DFT results

| crystal | space group | case | theory | remark | result |
|---|---|---|---|---|---|
| In2Al3P5 | Cm | - | r²SCAN | - | unit-cell parameter a 13.21 angstrom; unit cell dimension b 3.984 angstrom; unit-cell parameter c 9.772 angstrom |
| C22H28I4N4O2PtS2 | P-1, triclinic | - | r²SCAN+rVV10 | - | electron effective mass along an axis tilted 2 degrees from [110] 0.43 m₀; electron effective mass along an axis tilted 3 degrees from [1−10] 1.9 m₀ |
| U2TlSe6 (uranium thallium selenide) | Immm, orthorhombic | ε_biax = +3.6% in the (001) plane | HSE06 | doubtful: the cells may be in different spin or electronic states, so their differences needn't come from the stated change | magnetization M 0.40 Bohr magnetons per atom |
| ThCN | C2/m, monoclinic | - | r²SCAN | - | shear modulus μ 37 GPa; Young's modulus 99 GPa |
| HfTiGe2O8 | I-4, tetragonal | ε_biax = -0.8% in the (001) plane | HSE06 | - | photon energy at which the absorption coefficient reaches 10 μm⁻¹ 4.475 eV; R(589 nm) 13.54 %; refractive index at 589 nm 2.165; extinction coefficient at 589 nm 0.000; refractive index at 193 nm 2.598; extinction coefficient at 193 nm 0.704 |
| Li2ReBr4Cl2 | P-1, triclinic | - | BEEF-vdW | not the ground state | magnetization M 0.33 Bohr magnetons per atom |
| Sc2FeRh5B2 (scandium iron rhodium boride) | P4/mbm, tetragonal | - | r²SCAN | - | shear modulus μ 104 GPa; Young's modulus 267 GPa |
| intermetallic ScHfRh2 | P4/mmm, tetragonal | - | r²SCAN | - | interband part of Im ε(ω) at a photon energy of 0.5 eV 50; interband part of Im ε(ω) at a photon energy of 0.75 eV 21; interband part of Im ε(ω) at a photon energy of 1 eV 10; interband part of Im ε(ω) at a photon energy of 1.25 eV 9.3; interband part of Im ε(ω) at a photon energy of 1.5 eV 11; interband part of Im ε(ω) at a photon energy of 2 eV 9.0 |
| Ag6SiO4(SeO4) | I4_1/amd, tetragonal | Ag_i, in equilibrium with the competing phases the host would decompose into | r²SCAN with HSE06 band edges | - | E_f(q = +1, EF = E_VBM) 0.89 eV; E_f(q = 0, EF = E_VBM) 1.54 eV |
| Ta2SiGe3 | Amm2, orthorhombic | - | r²SCAN | - | unit-cell parameter a 4.743 angstrom; unit cell dimension b 4.741 angstrom; unit-cell parameter c 8.377 angstrom; theoretical density 10.72 g/cc; average nearest-neighbour interatomic distance 2.734 angstrom; Ta–neighbour distance averaged over the 10 closest atoms 2.756 angstrom |
| Cu4Te5O12Cl4 | P4/n, tetragonal | - | r²SCAN+U | - | nearest-neighbour Te–O distance 1.87 angstrom; nearest-neighbour Cu–O distance 1.93 angstrom; nearest-neighbour Cu–Cl distance 2.25 angstrom |
| thorium oxyselenide | P4/nmm, tetragonal | - | B3LYP | - | E_f -3.21 eV/atom |
| CZTS | Pmn2_1, orthorhombic | - | r²SCAN | - | Cu a-axis RMS displacement at 298 K 0.125 angstrom; r.m.s. amplitude of vibration of copper parallel to the b axis at 298 K 0.125 angstrom; r.m.s. amplitude of thermal vibration of Cu along the c-axis at T = 298 K 0.119 angstrom; Zn a-axis RMS displacement at 298 K 0.107 angstrom; r.m.s. amplitude of vibration of zinc parallel to the b axis at 298 K 0.108 angstrom; r.m.s. amplitude of thermal vibration of Zn along the c-axis at T = 298 K 0.106 angstrom |
| Fe3GaSi2 (iron gallium silicide) | P6/mmm, hexagonal | ε_biax = -1.6% in the (0001) plane | PET-OMat-S (machine-learned potential) | - | ω_max(Γ) of the simulation cell 459.8 1/cm; energy relative to the unstrained structure 10.44 meV per atom; mean in-plane normal stress in the tension-positive convention -7.871 GPa |
| InGaZnO4 | P2/m | N on O's site next to a vacancy of In, an ordered alloy | PBE0 | N_O–v_In(+2) may not be converged | (1+/2+) level relative to the valence band maximum 2.59 eV |
| Pd3Si (palladium silicide) | C2/m, monoclinic | - | r²SCAN | - | interband part of Im ε(ω) at a photon energy of 0.5 eV 71; interband part of Im ε(ω) at a photon energy of 0.75 eV 58; interband part of Im ε(ω) at a photon energy of 1 eV 48; interband part of Im ε(ω) at a photon energy of 1.25 eV 40; interband part of Im ε(ω) at a photon energy of 1.5 eV 32; interband part of Im ε(ω) at a photon energy of 2 eV 25 |
| Ba3MnN3 (barium manganese nitride) | P6_3/m, hexagonal | (10-10) surface plane, outermost layer Ba, subsurface N | r²SCAN | - | site-projected magnetic moment of the outermost Mn atoms 0.64 μ_B |
| ScZr12Al3 | P4/mmm | - | r²SCAN | - | DOS(EF) 1.01 per eV per atom |
| perovskite sodium nickel fluoride | - | - | r²SCAN+U | - | ΔE to next VB (same spin) 0.00 eV |
| SnSi2Ge3 | I-4m2, tetragonal | [001] axis strained uniaxially by -2% | LC-ωPBE | - | theoretical Eg^dir 4.907 eV |
| Y2MgGeO6 | R-3, rhombohedral | - | r²SCAN | - | average vibrational frequency of the yttrium atoms 162 1/cm; average vibrational frequency of the magnesium atoms 374 1/cm; average vibrational frequency of the germanium atoms 298 1/cm; average vibrational frequency of the oxygen atoms 442 1/cm |
| Hf2GaC | R-3m | +0.75% uniaxial strain along [11-20] | PBEsol | - | min. optical phonon freq. at Γ (imag. as negative) 117.2 1/cm |
| Sc2O3(110) (bixbyite type)–AgMg(110) interface | - | - | r²SCAN+rVV10 | this method failed a lab check: a work of adhesion's change between two substrates | work of separation (WoS) 0.98 J m-2; Wad (capped at 2γ_metal) 0.98 J m-2; equilibrium wetting angle θeq 96 degrees |
| Sc2Se3 | P21/m | at 300 K | r²SCAN+rVV10 | - | median heat-carrier MFP 43 nm; v_median of heat-carrying phonons 2.3 km/s; median lifetime of heat-carrying phonons 16 ps |